DFT results

PbSnTe2 [#47]
functional: AM05+SOC
remark: doubtful: it includes the strain energy of another functional's geometry
ΔE relative to the Pmm2 configuration: 0.671 meV atom⁻¹